DFT results

SnP2Se3S3 [R3] by phonons at Γ and the response to a field (r²SCAN+rVV10) -> static dielectric constant ε_s (AMSET input) 11.2, effective polar optical phonon energy 23 meV
Rb3Ag3P2 [R-3m, rhombohedral] by phonons at Γ and the response to a field (r²SCAN+rVV10) -> static dielectric constant ε_s (AMSET input) 10.6, effective polar optical phonon energy 14 meV
LiTiPdIn [F-43m, cubic], temperature: 600, bands: hse06, carriers: holes, doping: 19 by phonons at Γ and the response to a field (r²SCAN) -> static dielectric constant ε_s (AMSET input) 32.4, effective polar optical phonon energy 27 meV
Sr3BiN [P6_3/mmc, hexagonal], temperature: 600, bands: hse06, carriers: holes, doping: 19 by phonons at Γ and the response to a field (r²SCAN+rVV10) -> static dielectric constant ε_s (AMSET input) 23.2, effective polar optical phonon energy 25 meV
guanajuatite (dibismuth triselenide) by phonons at Γ and the response to a field (r²SCAN+rVV10) -> static dielectric constant ε_s (AMSET input) 67.3, effective polar optical phonon energy 18 meV
Ag3Ge5P6 [I-43m, cubic], temperature: 900, bands: hse06, carriers: electrons, doping: 19 by phonons at Γ and the response to a field (r²SCAN+rVV10) -> static dielectric constant ε_s (AMSET input) 18.1, effective polar optical phonon energy 16 meV
Sc3Au3Sb4 [I-43d], temperature: 300, bands: hse06, carriers: holes, doping: 19 by phonons at Γ and the response to a field (r²SCAN) -> static dielectric constant ε_s (AMSET input) 40.5, effective polar optical phonon energy 18 meV
Sr3Ga2As4 [C2/c, monoclinic] by phonons at Γ and the response to a field (r²SCAN+rVV10) -> static dielectric constant ε_s (AMSET input) 17.0, effective polar optical phonon energy 22 meV
diyttrium tritelluride (Y2Te3) [Immm, orthorhombic], temperature: 300, bands: hse06, carriers: electrons, doping: 19 by phonons at Γ and the response to a field (r²SCAN+rVV10) -> static dielectric constant ε_s (AMSET input) 16.7, effective polar optical phonon energy 23 meV
lithium nitrate (LiNO3) [R-3c, rhombohedral] by phonons at Γ and the response to a field (r²SCAN+rVV10) -> static dielectric constant ε_s (AMSET input) 6.4, effective polar optical phonon energy 60 meV
BaCu2SnTe4 [Ama2], temperature: 300, bands: hse06, carriers: holes, doping: 19 by phonons at Γ and the response to a field (r²SCAN+rVV10) -> static dielectric constant ε_s (AMSET input) 14.2, effective polar optical phonon energy 16 meV
CsLi2Sb [Pmmn, orthorhombic], temperature: 300, carriers: electrons, doping: 19 by phonons at Γ and the response to a field (r²SCAN+rVV10) -> static dielectric constant ε_s (AMSET input) 10.2, effective polar optical phonon energy 13 meV
Mg3ZnTe4 [P-43m, cubic] by phonons at Γ and the response to a field (r²SCAN+rVV10) -> static dielectric constant ε_s (AMSET input) 8.0, effective polar optical phonon energy 32 meV